Computed values

potassium biselenite (KHSeO3) (P-1, No. 2); r²SCAN; K/μ: 1.61; longitudinal wave velocity: 3.69 km/s; sound velocity v_T (shear mode): 2.15 km/s; average speed of sound: 2.39 km/s; Debye temperature θ_D: 293 K; κ_L,min: 0.76 W m-1 K-1